When CuLi2Sb2Sc (P3m1) is calculated with r2SCAN meta-GGA, the total spin moment per formula unit is 0.00 μB.

We ran HSEsol on BrKMg16Te31Zn15 (Cm) and found that its total spin moment per formula unit is 0.00 μB.

We ran rev-vdW-DF2 on CoVTe4 (P-6m2) (remark: another spin order may be lower) and found that its total spin moment per formula unit is 0.73 μB.

When PdAs2 (palladium diarsenide) (Pa-3) is calculated with r2SCAN meta-GGA, the total spin moment per formula unit is 0.00 μB.